DFT results

Calculations on a B-on-C substitution in C22H14 (space group P21, monoclinic) (Wyck. 2a, frac. coords. 0.18 0.66 0.23) with r2SCAN+rVV10 with HSE06 band edges yield a unpaired electrons (charge 0) of 1 and a unpaired electrons (charge -1) of 0.00.
With HSE, we obtain for Cd(XeF2)(BF4)2 (space group P21/c, monoclinic) a calculated band gap of 4.9 eV.